Simulation summary

According to r2SCAN, harmonic, MoO$_{12}$Y$_6$ (R$\bar{3}$) has a r²SCAN maximum phonon frequency ω$_{max}$ of 763 1/cm, a lowest phonon frequency at cell-doubling wave vectors from r2SCAN (negative values denote imaginary modes) of 70 1/cm, a r2SCAN ratio of the top to the bottom of the first phonon gap (1 if gapless) of 1.09 and a C$_V$ per unit volume at 298 K (r²SCAN, harmonic) of 2.427 MJ/(m³·K).
At the DFT-r2SCAN level, Se$_4$Ta (P4/mcc) shows a σ$_{abs}$/V for a small spherical nanoparticle in water at λ = 400–700 nm of 8.6 μm²/μm³ and a σ$_{abs}$/V for a small spherical nanoparticle in water at λ = 700–1350 nm of 7.2 μm²/μm³.